DFT results

Task: estimate the DFT-HSE06 result for In4BAs4Sb [R3m].
Answer: conventional cell volume (hexagonal axes, Z = 3) 791.8 Å³

Q: What does r²SCAN+rVV10 give for triclinic GaZn₁₂Cs₇Se₁₆ [#1]?
A: The conventional cell volume (36 atoms) is 1002 Å³.

Task: estimate the DFT-PBEsol result for trigonal U₂PN₂ [#164].
Answer: conventional cell volume 77.58 Å³, number of formula units Z 1 and volume per atom 15.52 Å³

Q: What does rVV10 give for triclinic C₁₈H₁₆Cl₂N₄O₂Te₂ [#2]?
A: The conventional cell volume (44 atoms) is 516.5 Å³.

Q: What does PET-OMat-S (machine-learned potential) give for B1 PbSe?
A: The conventional cell volume is 240.3 Å³, the number of formula units Z is 4 and the volume per atom is 30.04 Å³.

Task: estimate the GFN1-xTB (tight binding) result for trigonal ordered NbS₀.₂₅Se₁.₇₅ [#156].
Answer: conventional cell volume (12 atoms) 206.6 Å³

Q: What does DFT-PBEsol give for cubic TiZrSnBaO₆ [#216]?
A: The conventional cell volume (Z = 4) is 528.9 Å³.

Task: estimate the BLYP result for rhombohedral InZnPTe [#160].
Answer: conventional cell volume (hexagonal axes) 361.8 Å³ and number of formula units Z 3

Q: What does DFT-PBEsol give for Sc4P3Se [Pm-3m]?
A: The conventional cell volume (Z = 1) is 147.2 Å³.

Task: estimate the DFT-HSE06 result for orthorhombic NaAl(CO₃)(OH)₂ [#74].
Answer: conventional cell volume (40 atoms) 393.6 Å³

Q: What does DFT-r2SCAN give for orthorhombic GaCaP [#33]?
A: The conventional cell volume (Z = 4) is 260.6 Å³ and the volume per atom is 21.72 Å³.

Task: estimate the r²SCAN+U result for Rb2NaFeF6 [Fm-3m].
Answer: conventional cell volume 602.0 Å³ and number of atoms in the cell 40

Q: What does DFT-HSE06 give for monoclinic Li₄H₇N₃ [#5]?
A: The conventional cell volume is 250.0 Å³ and the number of atoms in the cell is 28.

Q: What does DFT-r2SCAN give for rock salt SiC [#225]?
A: The conventional cell volume (8 atoms) is 66.04 Å³.

Task: estimate the DFT-r2SCAN result for tetragonal PbMnSc [#129] (remark: doubtful).
Answer: conventional cell volume 131.4 Å³ and number of atoms in the cell 6

Task: estimate the DFT-r2SCAN result for trigonal Cr₄W₂V₃ [#164].
Answer: conventional cell volume 116.5 Å³ and number of atoms in the cell 9